Simulation summary

Task: estimate the DFT-r2SCAN result for ZnTiF6 (R-3) (at 300 K).
Answer: lattice contribution to the thermal conductivity parallel to a 3.2 W/m·K, κL along b 3.2 W/m·K and κph ∥ c 4.3 W/m·K

Task: estimate the r²SCAN+rVV10 result for AlSiTe3 (P-31m) (at 300 K).
Answer: lattice thermal conductivity (kL) 4.7 W/m·K, isotope-pure lattice thermal conductivity (LTC) 4.9 W/m·K, κ_lat (grain size 100 nm) 3.1 W/m·K, lattice component of thermal diffusivity 3.6 mm²/s, CV 1.31 MJ/(m³ K) and specific-heat-weighted anharmonic phonon linewidth in percent of frequency 2.0